Pd₅PbAs (P4/mmm, no. 123); PBEsol; cell volume (Z = 1): 114.5 Å³
PtCu4Zn2 (Immm); PBEsol; cell volume (14 atoms): 174.2 Å³
Sc₅Sn₃ (P6₃/mcm, no. 193); rev-vdW-DF2; cell volume (16 atoms): 368.6 Å³
Nb₄CN₃ (Cmmm, no. 65); MACE-MPA-0 (machine-learned potential); cell volume: 177.7 Å³; number of formula units Z: 2
Ge3PO4F3 (R3); rev-vdW-DF2; cell volume (hexagonal axes, Z = 3): 519.5 Å³
CuAsF₄ (R-3m, no. 166); PBE; cell volume (hexagonal axes): 227.9 Å³; number of atoms in the cell: 18
SbAlCl₆ (C2/m, no. 12); r²SCAN+D3(BJ); cell volume (Z = 4): 937.5 Å³
Mg₃Cd₃Se₅S (P31m, no. 157); LAK; cell volume: 333.6 Å³; number of atoms in the cell: 12; volume per atom: 27.80 Å³
In₄Se₃S (Cm, no. 8); r²SCAN+rVV10; cell volume: 458.7 Å³; number of formula units Z: 2
CeZnPb (P63/mmc); PBEsol; cell volume (Z = 2): 143.2 Å³; volume per atom: 23.86 Å³
YZrSn₂ (Pm, no. 6); PBEsol; cell volume (4 atoms): 97.23 Å³; volume per atom: 24.31 Å³
ScV2B6 (P6/mmm); r²SCAN+D3(BJ)-ATM; cell volume: 74.97 Å³; number of formula units Z: 1